tetragonal SrCa2MgNi in No. 123 / r²SCAN / ΔE_hull 97 meV/atom / cohesive energy 2.46 eV atom⁻¹ / DOS(EF) 0.57 per eV per atom / γ_bare 6.65 mJ/(mol K²) / crystal density 2.63 g/cm3
hexagonal MnMoP2 in No. 194 / PBEsol+DMFT / Sommerfeld coefficient 30.400 mJ/(mol K²)
tetragonal ScZrRh2 in No. 123 / PBEsol+DMFT / Sommerfeld coefficient 7.616 mJ/(mol K²)
Zr2Cu2In in P4/mbm / r²SCAN / ΔE_hull 22 meV/atom / cohesive energy 4.64 eV atom⁻¹ / DOS(EF) 0.63 per eV per atom / γ_bare 7.40 mJ/(mol K²) / crystal density 7.85 g/cm3
MgCd2S2Se in I-4m2 / r²SCAN / minimum optical phonon frequency ω_min at the Γ point (imaginary modes negative) 45.55 cm⁻¹ / mean linear thermal expansivity at room temperature 4.694 10⁻⁶/K / overall Grueneisen parameter (T = 300 K) 0.539 / Cp (300 K) 138.66 J/(mol K) / entropy at 298.15 K 208.02 J/(mol K)
tetragonal Cu2ZnGeO4 in No. 122 / r²SCAN, harmonic / high-to-low edge ratio of the lowest-lying vibrational band gap at the r2SCAN level (1 if no gap opens) 1.45 / zero-point vibrational energy (ZPVE) from the r2SCAN meta-GGA 63.6 meV/atom / r2SCAN phonon entropy Sph(298 K) 193.6 J/(mol K)
IrCo in I41/amd / PBEsol+DMFT / Sommerfeld coefficient 10.062 mJ/(mol K²)
YSn5 in Pmmn / r²SCAN / ΔE_hull 132 meV/atom / cohesive energy 3.59 eV atom⁻¹ / DOS(EF) 0.45 per eV per atom / γ_bare 6.42 mJ/(mol K²) / crystal density 7.16 g/cm3 / formation energy E_f calculated with spin–orbit coupling (SOC) -0.186 eV atom⁻¹
Zr5Si3P in P63/mcm / r²SCAN / ΔE_hull 56 meV/atom / cohesive energy 6.12 eV atom⁻¹ / DOS(EF) 0.38 per eV per atom / γ_bare 8.10 mJ/(mol K²) / crystal density 5.76 g/cm3
Ta2FePt9 in P4/mmm / r²SCAN / ΔE_hull 37 meV/atom / cohesive energy 6.56 eV atom⁻¹ / DOS(EF) 0.15 per eV per atom / γ_bare 4.2 mJ/(mol K²) / crystal density 19.56 g/cm3 / formation energy E_f calculated with spin–orbit coupling (SOC) -0.568 eV atom⁻¹
hexagonal VCoAs in No. 189 / r²SCAN / ΔE_hull 28 meV/atom / cohesive energy 4.51 eV atom⁻¹ / DOS(EF) 0.55 per eV per atom / γ_bare 3.87 mJ/(mol K²) / crystal density 7.88 g/cm3
tetragonal HfVBi in No. 139 / PBEsol+DMFT / Sommerfeld coefficient 17.436 mJ/(mol K²)
Mg2VF6 in P42/mnm / r²SCAN+U / heat capacity at constant volume (50 K) 18.9 J/(mol K) / heat capacity at constant volume (100 K) 71.1 J/(mol K) / heat capacity at constant volume (200 K) 148.5 J/(mol K) / heat capacity at constant volume (298 K) 182.7 J/(mol K) / heat capacity at constant volume (600 K) 212.4 J/(mol K) / heat capacity at constant volume (1000 K) 220.5 J/(mol K)
orthorhombic BaCr2S4 in No. 59 / r²SCAN / 50 K vibrational entropy 16.1 J/(mol K) / 100 K vibrational entropy 54.6 J/(mol K) / 200 K vibrational entropy 133.0 J/(mol K) / 298 K vibrational entropy 192.5 J/(mol K) / 600 K vibrational entropy 307.3 J/(mol K) / 1000 K vibrational entropy 395.5 J/(mol K)
tetragonal ordered Y2Mg0.5Zn0.5 in No. 123 / r²SCAN / ΔE_hull 29 meV/atom / cohesive energy 3.42 eV atom⁻¹ / DOS(EF) 0.86 per eV per atom / γ_bare 6.09 mJ/(mol K²) / crystal density 4.39 g/cm3
rhombohedral Ti4C3O in No. 166 / r²SCAN / ΔE_hull 31 meV/atom / cohesive energy 7.02 eV atom⁻¹ / DOS(EF) 0.35 per eV per atom / γ_bare 6.72 mJ/(mol K²) / crystal density 5.00 g/cm3